{"formula": "YHfPd4Al2", "sg": "P-6m2", "xc": "DFT-r2SCAN", "Y 4d orbital occupancy per atom": 1.9, "occupied Y 4d band center relative to the Fermi level [eV]": -2.43, "Hf 5d orbital occupancy per atom": 2.7, "occupied Hf 5d band center relative to the Fermi level [eV]": -2.73, "Pd 4d orbital occupancy per atom": 9.3, "occupied Pd 4d band center relative to the Fermi level [eV]": -3.75}
{"formula": "Au5Ag2Cu", "sg": "I4/mmm, No. 139", "xc": "DFT-HSE06", "remark": "doubtful: it includes the strain energy of another functional's geometry", "E_form [eV atom⁻¹]": -0.05}